Calculated properties

formula & space group & functional & auxiliary-field quantum Monte Carlo correction to the cohesive energy [eV/atom] \\
\hline
PbBaO3 & Imma, No. 74 & AFQMC on cohesion (against r2SCAN) & 0.11 \\
AlSiS & R-3m, No. 166 & AFQMC on cohesion (against r2SCAN) & 0.09 \\
TlAsO2 & Cc & AFQMC on cohesion (against r2SCAN) & 0.05 \\